Within HSE06+SOC, HgZnS (37.5% Hg)/AlAsP (31.25% P) grown on GaAs(110) (remark: this method failed a lab check: barrier for electrons) is found to have a conduction-band offset (AlAs$_{0.6875}$P$_{0.3125}$ minus Hg$_{0.375}$Zn$_{0.625}$S) of 0.729 eV. Cs$_{3}$ReO$_{5}$ (space group Cmcm, no. 63) was studied in r²SCAN, where its V/N equals 21.7 A^3/atom. Within r²SCAN, CaAg2TiS4 (space group I-42m) is found to have a n$_{o}$ of 2.500 and a refractive index n$_{c}$ (E ∥ c) of 2.615. Within r²SCAN+U, Zn2FeIrO6 (space group P21/c) is found to have an Ir–O nearest-neighbor distance of 1.92 Å, a Fe–O nearest-neighbor distance of 1.95 Å and a Zn–O nearest-neighbor distance of 1.99 Å.